Formula  Symmetry  Method  Remark  Result
Ag2BO2F  Cmcm, no. 63  r2SCAN  -  cell volume V (Z = 4) 360.5 Å³
4H-Ge  -  PBEsol  -  cell volume V 187.8 Å³; number of atoms in the cell 8
Ga2Al3As5  Imm2, no. 44  PBEsol+D3(BJ)  -  unit cell volume 447.6 Å³; number of formula units Z 2
Ni2PtCoSi4  P21/m, no. 11  GFN1-xTB (tight binding)  doubtful: it relaxed to a cell whose proportions differ from the given one's by over 8%  unit cell volume (16 atoms) 223.4 Å³
Hf5ScN6  C2/m, no. 12  r2SCAN  -  unit cell volume 276.7 Å³; number of formula units Z 2
Al6CuRu  Fm-3m, no. 225  LDA  -  unit cell volume (Z = 4) 444.2 Å³
NbWS4  P-6m2  GFN1-xTB (tight binding)  -  cell volume V 100.8 Å³; number of formula units Z 1
NbCo2SrN3  Cmc21, no. 36  r2SCAN  -  cell volume V (Z = 4) 426.2 Å³; volume per atom 15.22 Å³
Mn7C  C2/m, no. 12  r2SCAN  -  conventional cell volume (16 atoms) 206.9 Å³
IrBeB  P63mc  r2SCAN  -  unit cell volume (Z = 2) 59.76 Å³
TlTiBr6  R-3, no. 148  SevenNet-l3i5 (machine-learned potential)  -  conventional cell volume (hexagonal axes) 867.1 Å³; number of formula units Z 3; volume per atom 36.13 Å³
Rh2Ga  Pnma  PBE  -  cell volume V 169.6 Å³; number of formula units Z 4
NbTi2Sb  P4/mmm, no. 123  HSE06  -  cell volume 71.42 Å³; number of formula units Z 1
Ag2Na3F5  R-3m, no. 166  revPBE+D3(BJ)  -  cell volume V (hexagonal axes, Z = 3) 411.0 Å³; volume per atom 13.70 Å³
Hf2Ge2Te5Se  P3m1, no. 156  r2SCAN+rVV10  -  unit cell volume 291.3 Å³; number of formula units Z 1
Ga2CuRh4Cr  P4/mmm, no. 123  r2SCAN+rVV10  -  unit-cell volume 105.1 Å³; number of atoms in the cell 8
Cr2Ti2CN  Imma, no. 74  r2SCAN  -  unit cell volume (24 atoms) 253.2 Å³; volume per atom 10.55 Å³
Pb3SiC  Cm, no. 8  PBEsol  -  unit cell volume 508.8 Å³; number of formula units Z 4
InGa2Al3As4Sb2  Cm  r2SCAN0  -  volume of the conventional unit cell (Z = 2) 608.7 Å³
Sn2Si3C4Ge  Cm, no. 8  r2SCAN+rVV10  -  cell volume 288.3 Å³; number of formula units Z 2
cubic Ti3Sb  -  r2SCAN  -  unit cell volume 140.7 Å³; number of formula units Z 2
Ba2GeO4  Fddd, no. 70  HSE06  -  unit cell volume 1036 Å³; number of formula units Z 8
PIO4  I-4  r2SCAN  -  volume of the conventional unit cell (Z = 2) 167.4 Å³; volume per atom 13.95 Å³
HfAgRbTe3  P21/m, no. 11  r2SCANh  -  cell volume V (Z = 2) 395.2 Å³